Computed values

Compound, Symmetry, Theory, Spectral reflectance R(λ) at 450 nm [%], Spectral reflectance R(λ) at 550 nm [%], Spectral reflectance R(λ) at 633 nm [%], Spectral reflectance R(λ) at 650 nm [%]
LaScHfIr2, I-4m2, DFT-r2SCAN, 46, 49, 47, 49
Mg3PdPt2, Cmmm, DFT-r2SCAN, 60, 61, 67, 68
Y2Pt6GaB, R-3m, DFT-r2SCAN, 56, 54, 53, 52
Zr2AuN, Cmcm, DFT-r2SCAN, 45, 56, 57, 57
Ir2ZnB, P63/mmc, DFT-r2SCAN, 54, 63, 57, 54
SrCo2AsP, I4mm, DFT-r2SCAN, 33, 43, 43, 44
Pd4Pt2Ag, R-3m, DFT-r2SCAN, 66, 68, 73, 73
MgIrPtGa, F-43m, DFT-r2SCAN, 44, 52, 55, 56